When TiW₃P₄ [Pm, monoclinic] is calculated with DFT-r2SCAN, the cell volume V (Z = 1) is 118.2 Å³.
We ran SevenNet-l3i5 (machine-learned potential) on WTiN2 [P-3m1] and found that its cell volume V (4 atoms) is 40.50 Å³.
We ran DFT-r2SCAN on Co₂₁Ga₂B₆ [Fm3̄m, cubic] and found that its cell volume V is 1123 Å³, its number of atoms in the cell is 116 and its volume per atom is 9.680 Å³.
When Ac₂Pd₂Hg [Pmmn, orthorhombic] is calculated with r2SCAN+rVV10, the cell volume V (10 atoms) is 268.8 Å³.